Simulation summary

orthorhombic GdYO3 (Pnma, orthorhombic) / DFT (r2SCAN) / modulus of rigidity (G) 62.8 GPa / Young's modulus of elasticity 165 GPa / Poisson coefficient 0.31 / crystallographic density D_x 6.80 g/cm^3 / bulk modulus of elasticity 143 GPa / universal anisotropy index A^U 0.48